Calculated properties

According to rev-vdW-DF2, SnSi2C3 (Imm2) has a volume of the conventional unit cell (12 atoms) of 171.3 Å³.
According to r²SCAN, GaZr6N (R-3) has a volume of the conventional unit cell (hexagonal axes, 24 atoms) of 476.1 Å³.
At the Stillinger-Weber (force field) level, Zn2CdS3 (Cmc21) shows a volume of the conventional unit cell (Z = 4) of 512.4 Å³.
According to HSE06+D3, Al2BeCsSbTe3 (C2221) has a volume of the conventional unit cell (32 atoms) of 943.0 Å³.
According to MACE-MPA-0 (machine-learned potential), AuNa3S2 (R32) has a volume of the conventional unit cell (hexagonal axes, Z = 3) of 550.4 Å³.
According to r²SCAN, Cs5AuP2 (R-3m) has a volume of the conventional unit cell (hexagonal axes, Z = 3) of 919.5 Å³.
According to rVV10, SnGe3I8 (R-3m) has a volume of the conventional unit cell (hexagonal axes) of 1369 Å³ and a number of atoms in the cell of 36.
According to PET-MAD-S 1.6 (machine-learned potential), VGe2 (I4/mmm) has a volume of the conventional unit cell of 85.84 Å³, a number of formula units Z of 2 and a volume per atom of 14.31 Å³.
According to HSE03, Ag4HfMg (Cmmm) has a volume of the conventional unit cell (Z = 2) of 219.3 Å³.
At the PBEsol+D3(BJ) level, InAuS2 (P-4m2) shows a volume of the conventional unit cell (4 atoms) of 92.20 Å³.
According to GGA-PBEsol, AuP2I (Pmma) has a volume of the conventional unit cell of 187.8 Å³ and a number of atoms in the cell of 8.
According to GGA-PBEsol, NbMoN2Br2 (P-6m2) has a volume of the conventional unit cell of 92.31 Å³ and a number of formula units Z of 1.
At the rSCAN level, Al7Ni (Fm-3m) shows a volume of the conventional unit cell of 474.2 Å³ and a number of formula units Z of 4.
At the LDA level, AlIn2B3N6 (P3m1) shows a volume of the conventional unit cell (12 atoms) of 127.3 Å³.
According to r2SCAN+rVV10, BaSb2P4O16 (R-3) has a volume of the conventional unit cell (hexagonal axes, 69 atoms) of 870.8 Å³.
At the PET-OMAD-S (machine-learned potential) level, SrRbCl3 (P4/mbm) shows a volume of the conventional unit cell of 329.8 Å³ and a number of formula units Z of 2.
According to GGA-PBEsol, TiO2 (C2/m) has a volume of the conventional unit cell of 774.0 Å³, a number of formula units Z of 20 and a volume per atom of 12.90 Å³.
According to r²SCAN, ThCs2I3Cl3 (P3m1) has a volume of the conventional unit cell of 389.9 Å³ and a number of atoms in the cell of 9.
According to r²SCAN, β-Ge3N4 (P63/m) has a volume of the conventional unit cell (14 atoms) of 172.6 Å³.
According to SevenNet-0 (machine-learned potential), YRh3B2 (P6/mmm) has a volume of the conventional unit cell (6 atoms) of 80.46 Å³ and a volume per atom of 13.41 Å³.
At the revTPSS level, SnSi3 (P-4m2) shows a volume of the conventional unit cell of 93.69 Å³ and a number of formula units Z of 1.
At the r²SCAN level, Cu6WO6F6 (R-3) shows a volume of the conventional unit cell (hexagonal axes) of 632.7 Å³ and a number of atoms in the cell of 57.
At the r2SCAN+rVV10 level, ThBrCl (P3m1) shows a volume of the conventional unit cell of 82.86 Å³ and a number of formula units Z of 1.
At the r²SCAN level, AgPdTh4 (I422) shows a volume of the conventional unit cell of 327.4 Å³ and a number of atoms in the cell of 12.
At the r²SCAN level, SrPtC4N4 (I41/a) shows a volume of the conventional unit cell (Z = 4) of 665.6 Å³ and a volume per atom of 16.64 Å³.
According to HSEsol+SOC, Ta2TiHfGe2 (I4mm) has a volume of the conventional unit cell of 206.9 Å³ and a number of formula units Z of 2.
According to HSE06+D3, AlPS4 (P222) has a volume of the conventional unit cell (Z = 2) of 288.5 Å³.
According to BLYP+D3, Mg3ZnO4 (Pmmm) has a volume of the conventional unit cell (8 atoms) of 77.01 Å³.
At the HISS level, Cd2Ag2Ba2S5 (C2/m) shows a volume of the conventional unit cell (22 atoms) of 552.4 Å³.
According to r²SCAN, CrRaS2 (P4/nmm) has a volume of the conventional unit cell of 203.8 Å³, a number of formula units Z of 2 and a volume per atom of 25.48 Å³.
According to optB88-vdW, L11 CuPt (R-3m) has a volume of the conventional unit cell (hexagonal axes) of 85.41 Å³, a number of formula units Z of 3 and a volume per atom of 14.24 Å³.
At the SevenNet-0+D3(BJ) (machine-learned potential) level, Zn2SrCl4F2 (C2/m) shows a volume of the conventional unit cell (Z = 2) of 385.6 Å³ and a volume per atom of 21.42 Å³.